La2MoC2 (space group P4_2/mnm) by r2SCAN → resistivity times mean free path along worst axis 132 ×10⁻¹⁶ Ω m²
LaSn2Bi (space group P4/mmm) by r2SCAN+rVV10 → states at Fermi level with spin-orbit coupling 0.63 per eV per atom
A15 Nb3Pt, substitutional Ge impurity at the Nb site (Ge_Nb), 1 out of 24 by HSE06 → density of states within about 0.4 eV of the Fermi level 0.710 states/eV per atom
Ga7AlTe2Se6 (space group P3m1), +2% strain applied along the [1-100] axis by PET-MAD-S 1.6+D3(BJ) (machine-learned potential) → energy relative to the unstrained cell 2.623 meV/atom, uniaxial stress, positive in tension 1.620 GPa
ordered GaSb0.5P0.5 (space group I-42d), antisite P on the Ga sublattice (P_Ga), Δμ at the growth limit of lowest defect ΔH_f by r2SCAN with HSE06 band edges → formation energy with Fermi level at valence band top (charge +2) 1.47 eV, formation energy with Fermi level at valence band top (charge +1) 1.88 eV, formation energy with Fermi level at valence band top (charge 0) 2.64 eV, formation energy with Fermi level at valence band top (charge -1) 3.90 eV, formation energy with Fermi level at valence band top (charge -2) 5.27 eV
AlCrSe3 (space group Cmc2_1) by r2SCAN+rVV10 → bulk over shear modulus 1.87, longitudinal sound speed 3.84 km/s, transverse sound speed 2.14 km/s, mean sound speed 2.39 km/s, Debye temperature 252 K, minimum lattice thermal conductivity 0.57 W/(m K)
Ta6CN2 (space group P-31m) by r2SCAN → states at the Fermi level 0.30 per eV per atom
KAuH (space group C2/m) by r2SCAN → nearest neighbours (Au–H) 1.68 Å, nearest neighbours (K–H) 2.68 Å
Ti2N2O (space group Cmc21) by HSE06 → shear modulus (Hill average) 32.85 GPa, Young's modulus (Hill average) 89.75 GPa, highest zone-centre vibration of the computed cell 900.3 cm⁻¹, Poisson's ratio (Hill average) 0.366, longitudinal speed of sound in a polycrystal 7.370 km/s, transverse speed of sound in a polycrystal 3.386 km/s
TaVBr6 (space group P-31m) by r2SCAN+U+rVV10 → field gradient Vzz (Ta) -30.0 ×10²¹ V/m², field gradient's asymmetry (Ta) 0.01, quadrupole coupling size (Ta) 2296 MHz, highest NQR line (Ta) 492 MHz, field gradient Vzz (V) -0.67 ×10²¹ V/m², field gradient's asymmetry (V) 0.01
Mn2Co2Ni3 (space group Cmmm) by SevenNet-0 (machine-learned potential) (remark: not the ground state) → formation energy 0.08 eV per atom
non-crystalline Si36.3Zr4.5O14.2N45 by r2SCAN+rVV10 (remark: a learned potential made the glass) → density 3.30 g/cm³
SrPt2CuGa (space group I-4m2), (100) facet, film thickness 6.3 Å by PBEsol+SOC (remark: doubtful) → density of states within about 0.2 eV of the Fermi level 0.374 states/eV per atom
Sr2Ru2NiIrAs4 (space group C222), -1.2% biaxial strain in the (010) plane by PET-OMat-S (machine-learned potential) → lowest optical phonon at the zone centre (negative if imaginary) 11.19 cm⁻¹
C7H5Cl2N3 (space group P-1) by r2SCAN + SOC → valence spin splitting 0.00 meV, valence spin splitting coefficient α 0.00 eV Å, conduction spin splitting 0.00 meV, conduction spin splitting coefficient α 0.00 eV Å
Ca2Ag3Ga2 (space group C2/m) by r2SCAN → mean Bader charge (Ca) 1.38 e, mean Bader charge (Ag) -0.61 e, mean Bader charge (Ga) -0.46 e